{"formula": "Al16Ir7Nb6", "sg": "Fm-3m", "xc": "r2SCAN meta-GGA", "formation energy [eV/atom]": -0.80}
{"formula": "enargite-type copper(I) tetrathiophosphate", "xc": "r2SCAN meta-GGA", "distance to the next valence band [eV]": 0.00}
{"formula": "Mn3As", "sg": "Cmcm", "case": "neutral As vacancy, As-rich", "xc": "r2SCAN meta-GGA", "unrelaxed formation energy [eV]": 3.25, "change of net moment [μB]": 2.2}
{"formula": "AgLa2P2O", "sg": "C2/m", "case": "N substitutional on O (NO), at the allowed chemical potentials that minimize its formation energy", "xc": "r2SCAN with HSE06 band edges", "formation energy with Fermi level in mid gap [eV]": 1.00}
{"formula": "Sn2CaI6", "sg": "R-3m", "xc": "r2SCAN+SOC", "valence spin splitting [meV]": 0.00, "valence spin splitting coefficient α [eV Å]": 0.00, "conduction spin splitting [meV]": 0.00, "conduction spin splitting coefficient α [eV Å]": 0.00}
{"formula": "VPd6Sn", "sg": "P4/mmm", "xc": "r2SCAN meta-GGA", "log moment slope with log volume": 1.38, "hydrostatic bulk modulus [GPa]": 174}
{"formula": "BaGe2As2", "sg": "P4_2mc", "xc": "r2SCAN+SOC", "remark": "The undoped crystal's own electrons and holes change the coefficient by 10 μV/K or more up to 10¹⁸ per cm³ at 600 K and up to 10¹⁹ at 900 K, and the second set's often at heavier doping and lower temperature too. Those values hang on the gap, and on giving electrons and holes the same relaxation time. r2SCAN usually makes a gap too narrow. HSE06 gives these bands a gap of 0.69 eV", "undoped conductivity over relaxation time (300 K) [×10¹⁸ per Ω m s]": 0.00043, "undoped conductivity over relaxation time (600 K) [×10¹⁸ per Ω m s]": 0.071, "undoped conductivity over relaxation time (900 K) [×10¹⁸ per Ω m s]": 0.49}
{"formula": "Co6TiZr2Sc3", "sg": "Cmmm", "case": "(001)-plane biaxial strain: +2.4%", "xc": "PET-OMat-S (machine-learned potential)", "lowest optical phonon at the zone centre (negative if imaginary) [cm⁻¹]": 88.47}